Computed values

[DFT-r2SCAN] Ca6TiO8 [Fm-3m]: shear elastic modulus = 78 GPa, Young's modulus E = 190 GPa
[r2SCAN+U] Mn2PtO6 [P321]: ab-plane effective electron mass = 2.0 m_0, effective electron mass in the c direction = 1.8 m_0
[DFT-PBEsol] YMnVSi2(100) surface [I-4m2, No. 119], 5.7 Å thick (remark: doubtful: the cells may be in different spin or electronic states, so their differences needn't come from the stated change): density of states within about 0.2 eV of the Fermi energy = 0.732 states/eV per atom, spin polarisation near the Fermi level = -6.54 %, largest local spin magnetic moment μ_spin = 2.392 μB
[DFT-r2SCAN] Mg3Ir3Si8 [F-43m, No. 216]: absorption cross section per particle volume (C_abs/V) for a small sphere immersed in water, 400 to 700 nm = 12 μm²/μm³, absorption cross section per particle volume (C_abs/V) for a small sphere immersed in water, 700 to 1350 nm = 4.0 μm²/μm³
[DFT-r2SCAN] Cu2ZnGeTeS3(010) surface [Cm, No. 8], top layer S, then Cu: mean tensile surface stress (τ11 + τ22)/2 = 0.1 N/m
[optB88-vdW] VAu5 [P2/m, No. 10], +1.5% (001) biaxial strain: density of states within about 0.4 eV of the Fermi energy = 0.650 states/eV per atom, largest local spin magnetic moment μ_spin = 2.652 μB
[HSE06 with spin–orbit coupling] wurtzite AlAs, free holes: maximum PF/τ at 300 K with a Seebeck coefficient of at least 100 μV/K in magnitude = 5.1 ×10¹⁰ W/(m K² s), maximum PF/τ at 600 K with a Seebeck coefficient of at least 100 μV/K in magnitude = 16 ×10¹⁰ W/(m K² s)
[r2SCAN+rVV10 shifted to the HSE06 gap] Zr2TiSe6 [C2/m]: principal refractive index at 589 nm (30° from a) = 3.11, index of refraction at 589 nm for light polarized 46° from the c-axis = 4.79, refractive index at 589 nm for light polarized along b = 4.88